First-principles data

compound	space group	system	functional	remark	result
B20 TcSi	-	-	r²SCAN	-	imaginary part of the interband dielectric function at 3 eV 14; imaginary part of the interband dielectric function at 5 eV 9.9
AuSn2Sb	R3m	-	HSE	-	calculated electronic band gap 0.00 eV
titanium mononitride	P-6m2	-	DFT-LDA	-	density of states within about 0.4 eV of the Fermi energy 0.790 states/eV per atom; spin polarization near the Fermi level 3.98 %; max. atomic spin moment m_s 0.122 μB
C20H28Cu3N4O16	P-1	-	r2SCAN+rVV10	-	electron DOS mass m_de 17 m_e; 300 K effective density of conduction-band states N_C 1.8e+21 cm^-3; separation between the lowest conduction band and the next one of the same spin 0.00 eV; energy offset to the CBM of the other spin channel 0.01 eV; hole mass 4.1 m_e; hole DOS mass m_dh 5.3 m_e
Zr3Zn3C	Fd-3m	-	r²SCAN	-	wavelength of the dip in R(λ) 440 nm; reflectance at the local minimum of the reflection spectrum 39 %
CdB4O7	Pmn21	-	r²SCAN	-	net magnetic moment μ 0.00 μ_B/atom
La2Mo2Te5	Pmma	-	r2SCAN+rVV10	-	theoretical density 7.26 g/cm^3; signed distance to the hull of all other phases (positive above) 103 meV atom⁻¹; cohesive energy 4.72 eV per atom; N(E_F) 0.30 per eV per atom
a-Te44As29Ge27	-	-	r2SCAN with HSE06's shift	a learned potential made the glass; this method failed a lab check: Tauc gap, between like materials	calculated Tauc-plot optical bandgap 0.602 eV
Sc3OsC3	Cmcm	-	r²SCAN	-	volume-normalised absorption cross-section of a small spherical particle in water over 400–700 nm 12 μm²/μm³; volume-normalised absorption cross-section of a small spherical particle in water over 700–1350 nm 9.7 μm²/μm³
V2Rh3	Immm	at 12 GPa	HSE	without LO-TO splitting	ω_max(Γ) 307 cm-1
Hf4RuRh3	P4/mmm	-	r²SCAN	-	n(Hf 5d) per atom summed over filled states 2.9; E_F-referenced center of mass of the occupied Hf 5d partial DOS -3.36 eV; n(Ru 4d) per atom summed over filled states 7.4; E_F-referenced center of mass of the occupied Ru 4d partial DOS -3.13 eV; n(Rh 4d) per atom summed over filled states 8.3; E_F-referenced center of mass of the occupied Rh 4d partial DOS -3.49 eV
Ta4Os2NiPdSn4	I-4	-	HSEsol	-	atomic volume 18.9 Å3/atom
AlGeSe3	P-31m	-	r2SCAN+rVV10	-	highest phonon frequency ω_max 355 cm-1; highest zone-center longitudinal optical phonon frequency 354 cm-1; average phonon frequency ⟨ω⟩ 180 cm-1; Debye temp. (from avg. phonon frequency) 345 K; largest gap in the vibrational density of states (VDOS) 35 cm-1; ZPVE 33.5 meV atom⁻¹
Ba2HoUO6	I4/m	-	r2SCAN+U	4f levels left out	distance to the convex hull 0.0 meV atom⁻¹; theoretical density 7.84 g/cm^3; net magnetic moment excluding 4f moments 0.00 μB per formula unit
Hf3W3Ge2Si	P-62m	keeping the Ti3W3Ge2Si lattice	rev-vdW-DF2	-	density of states within about 0.2 eV of the Fermi energy 0.831 states/eV per atom
NiRh2ZnC	P4/mmm	-	r²SCAN	-	n(C 2p) per atom summed over filled states 3.3; E_F-referenced center of mass of the occupied C 2p partial DOS -6.09 eV